DFT results

When V4SnC2P (P-6m2) is calculated with r²SCAN, the worst-axis ρ0λ is 30.6 ×10⁻¹⁶ Ω m².

We ran r²SCAN on Al at infinite dilution in ThRhGa (P-62m) (remark: it replaces Ga) and found that its dissolution enthalpy under solute-saturated conditions is -0.02 eV and its volume change is 0.7 Å³ per solute atom.

When Sc2Zn2Al (P4/mbm) is calculated with r²SCAN, the small-sphere absorption in water over the 400–700 nm range is 22 μm²/μm³ and the small-sphere absorption in water over the 700–1350 nm range is 5.4 μm²/μm³.

We ran GGA-PBEsol on Ba2MgO2Cl2 (C2/m) and found that its lowest optical-branch frequency at the BZ center (negative for an imaginary mode) is 36.71 1/cm, its direction-averaged optical dielectric constant is 3.561 and its long-wavelength index of refraction (isotropic average) is 1.887.

When a film of cubic argon (100) on cubic lead sulfide (100) is calculated with r2SCAN+rVV10, the work per unit area to separate the interface into two free surfaces is 0.133 J m-2, the shortest interatomic distance across the interface is 3.67 angstrom and the interfacial dipole is -0.0999 eV.

We ran r2SCAN+rVV10 on the (011) face of Bi2GeS4 (Pnma) (outermost layer S, subsurface BiS) and found that its Δz of surface S (positive away from the slab center) is -0.23 angstrom.

We ran HSEsol on K3Tl2Br5 (I4/mmm) and found that its calculated lowest direct bandgap is 3.315 eV.

We ran r²SCAN on TiMoAl6 (P4/mmm) and found that its L* (CIELAB colour) is 76, its color coordinate a* is 0.00, its CIELAB yellow-blue coordinate b* is -5 and its CIELAB chroma C* is 5.

When Ba3As2S8 (P-3m1) is calculated with r2SCAN+rVV10, the K/G is 1.92, the longitudinal sound velocity is 4.06 km s⁻¹, the transverse sound velocity is 2.25 km s⁻¹, the Debye velocity is 2.51 km s⁻¹, the Debye temperature (ΘD) is 251 K and the minimum lattice thermal conductivity is 0.54 W/m-K.

When ScCo6Zn6 (Immm) is calculated with r²SCAN, the stiffness matrix element C11 is 253 GPa, the stiffness matrix element C12 is 99.2 GPa, the stiffness matrix element C13 is 55.4 GPa, the stiffness matrix element C22 is 269 GPa, the stiffness matrix element C23 is 47.5 GPa and the stiffness matrix element C33 is 275 GPa.

We ran r2SCAN+U on K2CoV2O7 (P-421m) and found that its root-mean-square displacement of K along one axis at 298 K is 0.150 angstrom, its root-mean-square displacement of Co along one axis at 298 K is 0.109 angstrom, its root-mean-square displacement of V along one axis at 298 K is 0.100 angstrom and its root-mean-square displacement of O along one axis at 298 K is 0.136 angstrom.

When the S–Ca complex (SO–CaHf) in monoclinic hafnium(IV) oxide (P21/c) is calculated with HSE, the complex binding energy ((Ca_Hf-S_O)^+2 from Ca_Hf^-2 + S_O^+4, positive = bound) is 2.73 eV, the complex binding energy ((Ca_Hf-S_O)^0 from Ca_Hf^-2 + S_O^+2, positive = bound) is 1.76 eV and the complex binding energy ((Ca_Hf-S_O)^-2 from Ca_Hf^-2 + S_O^0, positive = bound) is 0.37 eV.

When PmTm3S6 (P21/m) is calculated with r²SCAN, the hole effective mass mh* at 3° to the [10−1] axis is 0.34 m_e, the hole effective mass along b is 1.5 m_e and the hole effective mass mh* at 4° to the [101] axis is 2.0 m_e.

When Sr4InP (C2/c) is calculated with r²SCAN, the normalized volume derivative of the magnetic moment, (V/M)(dM/dV) is -0.57 and the bulk modulus is 21.9 GPa.

We ran r2SCAN+rVV10 on KMgAs (P4/nmm) and found that its cell volume per atom is 26 Å³/atom.

When the cubic gallium arsenide (110)/cubic cadmium sulfide (110) heterojunction is calculated with r2SCAN+rVV10 (remark: this method missed its lab check), the conduction-band offset (GaAs minus CdS) is 0.61 eV.